KBS3 (Cc, #9), wavelength: 1064
functional: at 1064 nm, r2SCAN carried to HSE06's gap by Miller's rule
effective NLO coefficient at 1064 nm for optimised phase-matching angles: 0.96 pm/V
NLO FOM d²/n³ (phase-matched, 1064 nm): 0.15 pm²/V²
powder SHG coefficient at 1064 nm: 3.62 pm/V
maximum SHG coefficient d for parallel pump and harmonic polarizations at 1064 nm: 8.81 pm/V

AgZnAlO3 (silver zinc aluminum oxide) (R3m, #160), wavelength: 1064
functional: at 1064 nm, r2SCAN carried to HSE06's gap by Miller's rule
effective NLO coefficient at 1064 nm for optimised phase-matching angles: 0.00 pm/V
NLO FOM d²/n³ (phase-matched, 1064 nm): 0.00 pm²/V²
powder SHG coefficient at 1064 nm: 3.80 pm/V
maximum SHG coefficient d for parallel pump and harmonic polarizations at 1064 nm: 5.71 pm/V

calcium silicon nitride (I-42d, #122), wavelength: 1064
functional: at 1064 nm, r2SCAN carried to HSE06's gap by Miller's rule
effective NLO coefficient at 1064 nm for optimised phase-matching angles: 0.00 pm/V
NLO FOM d²/n³ (phase-matched, 1064 nm): 0.00 pm²/V²
powder SHG coefficient at 1064 nm: 3.78 pm/V
maximum SHG coefficient d for parallel pump and harmonic polarizations at 1064 nm: 5.16 pm/V